{"formula": "rhombohedral Mn3C2 (10-11) surface", "sg": "R-3c, no. 167", "case": "Mn-terminated, with C, Mn and C beneath", "xc": "DFT-r2SCAN", "surface energy per unit area [J/m^2]": 2.4}
{"formula": "Na3In3USe8", "sg": "R-3m", "xc": "r²SCAN+rVV10", "⟨q_Bader⟩(Na) [e]": 0.86, "⟨q_Bader⟩(In) [e]": 1.27, "⟨q_Bader⟩(U) [e]": 2.00, "⟨q_Bader⟩(Se) [e]": -1.05}
{"formula": "WRu3", "sg": "Pmmn", "case": "(001) surface, ending in 2 Ru over WRu", "xc": "DFT-r2SCAN", "surface relaxation Δz of the outer Ru atoms (relative to the slab center, outward positive) [Å]": -0.09}
{"formula": "rhombohedral TaTi3S8", "sg": "R-3m, no. 166", "xc": "r²SCAN+rVV10", "imaginary part of the interband dielectric function at 3 eV": 3.3, "imaginary part of the interband dielectric function at 5 eV": 8.7}
{"formula": "tetragonal Ga4AgPt3Ca2", "sg": "P-4m2, no. 115", "xc": "DFT-r2SCAN", "imaginary part of the interband dielectric function at 0.5 eV": 110, "imaginary part of the interband dielectric function at 0.75 eV": 62, "imaginary part of the interband dielectric function at 1 eV": 42, "imaginary part of the interband dielectric function at 1.25 eV": 28, "imaginary part of the interband dielectric function at 1.5 eV": 21, "imaginary part of the interband dielectric function at 2 eV": 12}
{"formula": "monoclinic Ba5GeBr5", "sg": "C2/m, no. 12", "xc": "r²SCAN+rVV10", "lightness in the CIE L*a*b* color space": 46, "colour parameter a*": 1, "CIELAB b*": 6, "C*": 6}
{"formula": "tetragonal CuPdHf", "sg": "I4mm, no. 107", "xc": "DFT-r2SCAN", "formation energy per atom [eV atom⁻¹]": -0.5}
{"formula": "Nb5Pt3O", "sg": "P63/mcm", "xc": "DFT-r2SCAN", "n(Nb 4d) per atom summed over filled states": 4.1, "mean energy of the filled niobium 4d states measured from the Fermi level [eV]": -2.64, "n(Pt 5d) per atom summed over filled states": 8.7, "mean energy of the filled platinum 5d states measured from the Fermi level [eV]": -4.27, "n(O 2p) per atom summed over filled states": 4.9, "mean energy of the filled oxygen 2p states measured from the Fermi level [eV]": -7.05}
{"formula": "orthorhombic Sn3In5Au2Cu2", "sg": "Fmm2, no. 42", "xc": "MACE-MPA-0 (machine-learned potential)", "bulk elastic modulus [GPa]": 59}
{"formula": "LaIrIn2Bi", "sg": "P4/mmm", "xc": "r²SCAN+rVV10", "n(La 5d) per atom summed over filled states": 2.0, "mean energy of the filled lanthanum 5d states measured from the Fermi level [eV]": -2.63, "n(La 4f) per atom summed over filled states": 0.3, "mean energy of the filled lanthanum 4f states measured from the Fermi level [eV]": -1.62, "n(Ir 5d) per atom summed over filled states": 8.1, "mean energy of the filled iridium 5d states measured from the Fermi level [eV]": -2.71}
{"formula": "monoclinic GaPt3Ti2", "sg": "P2/m, no. 10", "xc": "DFT-r2SCAN", "Ti 3d contribution to N(E_F) in states per eV per Ti atom": 0.50, "Pt 5d contribution to N(E_F) in states per eV per Pt atom": 0.14, "Ga 4s contribution to N(E_F) in states per eV per Ga atom": 0.024, "Ga 4p contribution to N(E_F) in states per eV per Ga atom": 0.12}
{"formula": "tetragonal AlZr6Mg", "sg": "P4/mmm, no. 123", "xc": "DFT-r2SCAN", "second-order elastic constant C11 [GPa]": 140, "second-order elastic constant C12 [GPa]": 66.3, "second-order elastic constant C13 [GPa]": 68.1, "second-order elastic constant C33 [GPa]": 137, "second-order elastic constant C44 [GPa]": 65.5, "second-order elastic constant C66 [GPa]": 64.0}
{"formula": "Au2Sb", "sg": "C2/m", "xc": "DFT-r2SCAN", "bare intraband plasma frequency ħω_p [eV]": 5.59, "minimum Drude plasma frequency over polarization directions [eV]": 4.71, "lowest plasmon energy [eV]": 10.49, "localised surface plasmon Q factor (−ε_1/ε_2) for 633 nm light": 0.61, "solar absorptance of an opaque sample [%]": 29, "VLT (10 nm film) [%]": 20}
{"formula": "Sc6NbTe2", "sg": "P-62m", "xc": "DFT-r2SCAN", "⟨q_Bader⟩(Sc) [e]": 1.20, "⟨q_Bader⟩(Nb) [e]": -3.62, "⟨q_Bader⟩(Te) [e]": -1.78}
{"formula": "Ca2Pd2As", "sg": "Immm", "xc": "DFT-r2SCAN", "reflectivity (450 nm) [%]": 41, "reflectivity (550 nm) [%]": 51, "reflectivity (633 nm) [%]": 52, "reflectivity (650 nm) [%]": 51}
{"formula": "monoclinic VNbMnSe4", "sg": "Cm, no. 8", "xc": "DFT-r2SCAN", "Mn 3d contribution to N(E_F) in states per eV per Mn atom": 0.060, "Nb 4d contribution to N(E_F) in states per eV per Nb atom": 0.67, "V 3d contribution to N(E_F) in states per eV per V atom": 0.22, "Se 4p contribution to N(E_F) in states per eV per Se atom": 0.047}